Formula  Space group  Method  Calculated blueshift of the absorption onset from the bandgap [eV]  Photon energy hν at the 10 per micron onset of direct absorption [eV]  Absorption coefficient at 589 nm from direct transitions [per μm]  Photovoltaic efficiency limit of a 0.5 μm film from direct optical transitions [%]
Rb₂Hg₂Te₂Se  No. 12  r²SCAN+rVV10 shifted to the HSE06 gap  0.29  1.74  13  24.1